With r²SCAN, we obtain for Y2RhCuGa4 (Amm2) an unscreened Drude plasma energy of 3.78 eV, a smallest principal value of unscreened ħω_p of 2.97 eV, a position of the lowest plasmon resonance of 14.36 eV, a plasmonic FOM (−Re ε/Im ε) at 633 nm of 0.06, a solar absorptivity of the opaque material of 44 % and a daylight transmission at 10 nm thickness of 26 %. With r2SCAN with HSE06 band edges, we obtain for Zr2Ag on SiGe(001) (remark: this method failed its lab check) a φBn of 0.74 eV and a φBp of 0.30 eV. With r2SCAN+rVV10 with HSE06 band edges, we obtain for the H interstitial (H_{i}) in ordered ZnTe0.75Se0.25 (P-43m, cubic) (growth conditions most conducive to defect formation) an energy of defect formation with the Fermi level at the gap centre of 2.12 eV. Calculations on Sr2AgAu4Al3 (P-4m2, tetragonal) with r²SCAN yield a Re(ε) at 633 nm of -15 and an ε2 at 633 nm of 12. Calculations on a single C ↔ N site swap in Al5C3N (P6_3/mmc, hexagonal) (charge: 0) with r²SCAN yield an energy cost of swapping two nearby atoms of -0.05 eV. Calculations on the random-alloy phase of HfRh0.733Co0.267 (Pm-3m, cubic) with r²SCAN yield a volume of 16.9 Å^3/atom. With r2SCAN shifted to the HSE06 gap, we obtain for LiAg4F7 (P1) a n∞ of 2.27, a high-frequency dielectric constant of 5.14, a real refractive index (589 nm) of 3.51, a long-wavelength refractive-index anisotropy of 0.739, an optical birefringence at 589 nm of 3.523 and an optical absorption edge at 1 μm⁻¹ (direct transitions only) of 1.76 eV. With r2SCAN+rVV10 with HSE06 band edges, we obtain for a Ge antisite on the Si site (Ge_{Si}) in Ge2SiS4 (P2_1/c, monoclinic) a 0–0 transition energy for hole capture starting from charge state -2 of 1.62 eV, a lattice reorganization energy λ (h⁺ capture, initial q = -2) of 0.65 eV, a ⟨ħω⟩ (h⁺ capture, initial q = -2) of 18 meV, a S (Huang–Rhys, lower bound) for h⁺ capture at q = -2 of 35.6, a classical barrier height Eb for nonradiative h⁺ capture at q = -2 of 0.37 eV and a photoluminescence peak energy for radiative recombination of a valence-band hole with the defect in charge state -2 of 0.98 eV.